We ran DFT (r2SCAN) on Li4BaZn4 (space group P-3m1) and found that its volume is 20.4 Å³ per atom. When Ti4SnC3 (space group R-3m) is calculated with DFT (PBEsol), the electrical resistivity due to phonon scattering at 300 K along the least resistive direction is 17.91 μΩ·cm, the resistivity anisotropy ρ_max/ρ_min is 1.97, the electron-phonon resistivity at 77 K in the Ziman approximation is 1.76 μΩ·cm, the relative temperature coefficient of the electron-phonon resistivity, d(ln ρ)/dT, at 300 K is 0.46 % per K, the τ_Drude(300 K) is 18.2 fs and the ħω_p (PBEsol) is 3.54 eV. When NaBe2(BO3)F2 (space group P21) is calculated with DFT (r2SCAN) (remark: without LO-TO splitting), the top zone-centre optical mode is 1416 cm-1. When PbSnCl4 (space group P2/m) is calculated with G0W0 with spin-orbit coupling, the calculated E_gap is 3.66 eV.